Calculated properties

## UPTe (space group I4/mmm)
SevenNet-l3i5 (machine-learned potential) results
cell volume V (Z = 4): 281.1 Å³

## Sn2CoCr3 (space group P4mm)
GGA-PBEsol results
unit cell volume (Z = 1): 85.60 Å³
volume per atom: 14.27 Å³